First-principles data

AgIn5Hf2(BO3)8 [#2] was studied in DD-r²SCANH with spin-orbit coupling, where its computed VBM–CBM gap equals 4.5 eV.
Within r²SCAN shifted to the HSE06 gap, K2CdF4 [#55] is found to have a n∞ of 1.45, a high-frequency dielectric constant ε∞ of 2.09, a RI at 589 nm of 1.45, a birefringence in the long-wavelength limit of 0.012, an optical birefringence at 589 nm of 0.013 and a Vd of 80.
Within r²SCAN+rVV10, WRuIrRh [#47] (lattice parameters set to WRuIrCo values) is found to have a DOS near EF (about ±0.2 eV) of 0.392 states/eV per atom, an average electron speed at the Fermi level of 6.476 10⁵ m/s, an unscreened plasma energy averaged over polarisation directions of 6.168 eV and a direction-averaged ρλ of 10.22 10⁻¹⁶ Ω m².
Within HSE, RhHf [Pm-3m] is found to have a computed VBM–CBM gap of 0.0 eV. In the lab, RhHf (phase not stated) shows a band gap of 0 eV (a metal, no gap).
Within Boltzmann equation in r²SCAN+rVV10, with Pt's mass set to 58.7, PtSiS [#198] (temperature: 300, mass of: Pt, mass: 58.7) is found to have a wave-like tunneling fraction of the lattice thermal conductivity at room temperature from the Boltzmann transport equation in r2SCAN with the mass of one element altered of 0.00 %, a relative weight of four-phonon processes in the scattering of heat-conducting phonons at room temperature after changing the mass of one atomic species (r2SCAN Boltzmann transport) of 3.0 %, a κ-weighted median phonon MFP at room temperature with mass substitution on one element (Boltzmann transport, r2SCAN meta-GGA) of 112.8 nm, a κL along a at room temperature (BTE, r2SCAN, one element's mass modified) of 42.18 W/mK, a b-axis lattice thermal conductivity at room temperature (BTE, r2SCAN) with the atomic mass of one element changed of 42.18 W/mK and a r²SCAN Boltzmann transport lattice thermal conductivity κ_lat along c at room temperature with an artificial mass for one element of 42.18 W/mK.
KAgMnI4 [#82] was studied in r²SCAN+U+rVV10, where its Weiss constant θ equals -5.8 K.
Within r²SCAN+rVV10, amorphous In31.1Zn7.4Hf2.5O59 (remark: a learned potential made the glass) is found to have an average Z*(Hf) of 4.93 e, an average Z*(In) of 3.27 e, an average Z*(O) of -2.20 e and an average Z*(Zn) of 2.16 e.
Within r²SCAN, LaHfPd2 [#166] is found to have a ρλ along the worst axis of 23.1 ×10⁻¹⁶ Ω m².